Computed values

ScGeSe3 in R-3 was studied in r²SCAN+rVV10, where its unit cell volume (hexagonal axes, 30 atoms) equals 744.9 Å³.

Within rev-vdW-DF2, Hf2WS2Se4 in Cm is found to have a volume of the conventional unit cell of 396.5 Å³ and a number of atoms in the cell of 18.

Within MS2, tetragonal LiBa4Ga5Se12 in P-421c, tetragonal is found to have a volume of the conventional unit cell (Z = 2) of 1226 Å³.

Within DFT-r2SCAN, rhombohedral Al2Mo3W2 in R-3m, rhombohedral is found to have a conventional cell volume (hexagonal axes, 21 atoms) of 325.7 Å³ and a volume per atom of 15.51 Å³.

Within LC-ωPBE, monoclinic K2Pb2S3 in C2/m, monoclinic is found to have a volume of the conventional unit cell (Z = 2) of 452.5 Å³ and a volume per atom of 32.32 Å³.

orthorhombic Mo3Ag in Immm, orthorhombic was studied in EAM (force field) (remark: doubtful: it relaxed to a cell whose proportions differ from the given one's by over 8%), where its unit cell volume (8 atoms) equals 130.5 Å³.

Within PET-OMat-S (machine-learned potential), rhombohedral LiHoSe2 in R-3m, rhombohedral is found to have a unit cell volume (hexagonal axes) of 276.9 Å³, a number of atoms in the cell of 12 and a volume per atom of 23.07 Å³.

Within r²SCAN+U, rhombohedral NiPtO3 in R-3, rhombohedral is found to have a conventional cell volume (hexagonal axes) of 317.7 Å³ and a number of formula units Z of 6.

Within PET-OMat-S (machine-learned potential), orthorhombic MgHfZnCd in Pmmm, orthorhombic is found to have a cell volume of 78.39 Å³ and a number of formula units Z of 1.

cubic Ba2OsO6 in Fm-3m, cubic was studied in DFT-r2SCAN, where its unit cell volume equals 553.3 Å³ and its number of formula units Z equals 4.

orthorhombic Hf3Ni2Rh in Cmmm, orthorhombic was studied in DFT-r2SCAN, where its volume of the unit cell equals 195.6 Å³, its number of atoms in the cell equals 12 and its volume per atom equals 16.30 Å³.

Within PET-OMAD-S (machine-learned potential), orthorhombic HfTiN in Cmmm, orthorhombic is found to have a volume of the conventional unit cell of 162.5 Å³ and a number of atoms in the cell of 12.

tetragonal Al4SnGeTe2 in I-4, tetragonal was studied in MACE-MPA-0 (machine-learned potential), where its unit cell volume equals 463.1 Å³ and its number of formula units Z equals 2.

Within r²SCAN+rVV10, cubic KBaSb in F-43m, cubic is found to have a conventional cell volume of 550.4 Å³ and a number of formula units Z of 4.

monoclinic K4PdH4Te in C2/m, monoclinic was studied in DFT-r2SCAN, where its volume of the conventional unit cell (20 atoms) equals 532.2 Å³.

MgHg2Te3 in Imm2 was studied in r²SCAN+rVV10, where its cell volume (Z = 2) equals 411.0 Å³.

monoclinic In3Ga3Sb5As in Pm, monoclinic was studied in DFT-r2SCAN, where its cell volume (24 atoms) equals 778.6 Å³.

orthorhombic Sc2InN3 in Immm, orthorhombic was studied in DFT-PBEsol, where its unit-cell volume equals 140.0 Å³ and its number of formula units Z equals 2.

Within DFT (LDA), HfZrS4 in P-3m1 is found to have a volume of the unit cell of 125.3 Å³ and a number of atoms in the cell of 6.

rhombohedral PdFe in R-3m, rhombohedral was studied in DFT (LDA), where its unit cell volume (hexagonal axes, Z = 3) equals 77.06 Å³.

Within vdW-DF-cx, wurtzite magnesium telluride in P63mc, hexagonal is found to have a unit cell volume of 134.9 Å³, a number of atoms in the cell of 4 and a volume per atom of 33.73 Å³.

cubic ordered Ta0.5Nb0.5Cr2 in F-43m, cubic was studied in SevenNet-0 (machine-learned potential), where its unit-cell volume equals 335.9 Å³, its number of atoms in the cell equals 24 and its volume per atom equals 14.00 Å³.

LaAs in F-43m was studied in DFT-r2SCAN, where its cell volume equals 314.0 Å³ and its number of formula units Z equals 4.

Within PW91, orthorhombic K2Na2PCl in Pmn21, orthorhombic is found to have a volume of the unit cell (12 atoms) of 353.7 Å³.

monoclinic K3RhClF5 in Cm, monoclinic was studied in DFT-PBEsol, where its unit cell volume (20 atoms) equals 429.4 Å³ and its volume per atom equals 21.47 Å³.

KZn4P3 in R-3m was studied in DFT-r2SCAN, where its volume of the conventional unit cell (hexagonal axes) equals 478.1 Å³ and its number of formula units Z equals 3.

monoclinic ScYSe3 in P21/m, monoclinic was studied in DFT-HSE06, where its volume of the conventional unit cell (10 atoms) equals 270.3 Å³.

tetragonal bismuth in P4/nmm, tetragonal was studied in PET-OMat-S (machine-learned potential), where its cell volume V (2 atoms) equals 70.31 Å³ and its volume per atom equals 35.15 Å³.

ZrPd3In2 in P-3m1 was studied in r²SCAN+rVV10, where its unit-cell volume (Z = 2) equals 210.5 Å³.

rhombohedral ordered Cd0.5Zn0.5Se in R3m, rhombohedral was studied in MACE-MPA-0+D3(BJ) (machine-learned potential), where its volume of the conventional unit cell (hexagonal axes, 12 atoms) equals 308.5 Å³ and its volume per atom equals 25.71 Å³.

trigonal Cd5O4(OH)2 in P-3m1, trigonal was studied in r²SCAN+D4, where its cell volume equals 153.5 Å³, its number of atoms in the cell equals 13 and its volume per atom equals 11.81 Å³.

tetragonal aluminum nitride in P42/mnm, tetragonal was studied in DFT-r2SCAN, where its unit-cell volume equals 86.61 Å³ and its number of atoms in the cell equals 8.